Computed values

Formula, Symmetry, Functional, Result
IrS2Br, R-3m, r2SCAN shifted to the HSE06 gap, RI at 589 nm (polarization ⊥ c) 3.34; refractive index along the c axis at 589 nm 6.64
Bi12CoO20 sillenite, -, r2SCAN+U, electron DOS mass mde 2.8 m0; electron effective density of states (Nc) at 300 K 1.2e+20 cm⁻³; energy distance to the next-lowest conduction band with the same spin orientation 0.00 eV; exchange splitting between the conduction band minima of the two spin channels 1.30 eV; hole mass 1.4 m0; valence-band density-of-states effective mass 1.7 m0